First-principles data

cubic Cu (space group No. 225), biaxially strained by -2.25% in the (001) plane
functional: GGA-PBE
ρ0λ within the basal plane: 6.746 10⁻¹⁶ Ω m²
product of resistivity and electron mean free path along the c direction: 6.584 10⁻¹⁶ Ω m²
mean in-plane stress (negative in compression): -3.777 GPa

Ca2SnS4 (space group Cmmm)
functional: HSE06
theoretical smallest direct band-gap energy Eg,dir: 2.06 eV

antifluorite Li2Te (space group Fm-3m), at 4.5 GPa
functional: GGA-PBEsol
remark: without LO-TO splitting
highest phonon wavenumber at q = 0 (without LO–TO splitting): 363 cm^-1

orthorhombic AuCuI2 (space group No. 66)
functional: r²SCAN+rVV10
remark: without LO-TO splitting
highest phonon wavenumber at q = 0 (without LO–TO splitting): 208 cm^-1

cubic ordered Cs0.75K0.25F (space group No. 221)
functional: WC
remark: doubtful: it includes the strain energy of another functional's geometry
alloy formation enthalpy from the Fm-3m parent compounds CsF and KF: 30.98 meV per atom

orthorhombic Cd(OH)2·H2O (space group No. 36)
functional: r²SCAN+D3
E_f: -1.11 eV/atom

orthorhombic OsSe2 (space group No. 58)
functional: PBE0
theoretical VBM–CBM gap: 1.67 eV

BPS4 (space group I-4)
functional: GGA-PBEsol
D_calc: 2.538 g/cm^3
avg. NN distance rNN: 1.947 Å
unit-cell edge length a: 5.289 Å
lattice parameter c: 7.953 Å
S-site bond length averaged over the 2 nearest neighbours: 1.997 Å
experiment: BPS4 (α, orthorhombic, I222): density 1.98 g/cm³ (experimental, not X-ray)

rock-salt SSc
functional: LDA (VWN)
near-Fermi-level density of states (DOS, window half-width ≈ 0.2 eV): 0.511 states/eV per atom
average Fermi velocity: 7.442 10⁵ m/s
direction-averaged ωp: 6.750 eV
ρ × λ (directional average): 8.505 10⁻¹⁶ Ω m²

TiSiO4 (space group F-43m)
functional: rigid-ion Morse (force field)
Voigt–Reuss–Hill shear modulus: 34.39 GPa
modulus of elasticity (Hill average): 93.32 GPa
Poisson's ratio (Voigt–Reuss–Hill average): 0.357
longitudinal sound velocity vl (polycrystalline): 8.935 km/s
polycrystalline shear wave velocity: 4.216 km/s
Debye characteristic temperature from elastic data: 520.2 K

hexagonal InTe (space group No. 187), 2D slab, N = 2 layers
functional: PET-MAD-S 1.6+D3(BJ) (machine-learned potential)
energy of cleavage: 0.29 J/m^2

tetragonal O4ScTa (space group No. 88)
functional: GGA-PBE
total magnetic moment per atom: 0.00 μ_B/atom

tetragonal Bi2Pt2Ti3 (space group No. 139)
functional: r²SCAN+rVV10
E_f: -0.51 eV/atom

cubic La3OSn (space group No. 221)
functional: r²SCAN+rVV10
D_calc: 7.17 g/cm^3
formation energy with respect to competing phases: -13 meV per atom
E_coh: 5.52 eV/atom
DOS at EF: 0.89 per eV per atom

tetragonal Bi2Th (space group No. 129)
functional: r²SCAN+rVV10
total magnetic moment per atom: 0.00 μ_B/atom

cubic BN, (1 1 0)-oriented surface, 9.0 Å thick
functional: GGA-PBE
CBM depth below vacuum: 4.35 eV
experiment: BN (cubic, F-43m): surface electron affinity -0.3 eV

rhombohedral Ag2Br6Pt (space group No. 148)
functional: r²SCAN+rVV10
V/N: 26.0 Å³ per atom

zinc-blende BP (space group No. 216), under uniaxial strain of +1.6% in the [001] direction
functional: r²SCAN
conduction-band effective mass: 0.30 m_e
experiment: unstrained BP (zincblende, F-43m): electron mass 0.67 m_e (300 K)

tetragonal CrH3Ti (space group No. 129)
functional: r²SCAN
highest magnetic moment on any atom: 2.37 μ_B
net magnetization: 0.00 T
absolute DOS spin polarization at EF: 0.0 %
ferromagnetic stabilization energy relative to the lowest competing magnetic order: -359.2 meV per magnetic atom

orthorhombic PdSTe (space group No. 19)
functional: r²SCAN+rVV10
D_calc: 6.42 g/cm^3
formation energy with respect to competing phases: 35 meV per atom
E_coh: 3.65 eV/atom

triclinic Er4VHO3(C2O4)2(HPO3)3·8H2O (space group No. 1)
functional: r²SCAN
V/N: 10.3 Å³ per atom

rock-salt BaSe
functional: the Bethe-Salpeter equation (on r²SCAN's bands)
Bethe-Salpeter binding energy Eb of the first singlet exciton: 0.249 eV
E(first bright exciton) − E(S1): 15 meV
energy of the first non-dark singlet exciton relative to the lowest singlet: 15 meV
total oscillator strength f_tot of the first bright exciton: 1.92 per nm³
lowest bright exciton oscillator strength for optimally polarised light: 1.9 per nm³
singlet–triplet energy gap ΔEST: 38.7 meV

monoclinic HHf2NaO5 (space group No. 8)
functional: r²SCAN
directionally averaged hole effective mass (harmonic mean): 1.575 m_e

S2W, 2D slab
functional: r²SCAN
E_vac − E_VBM: 5.88 eV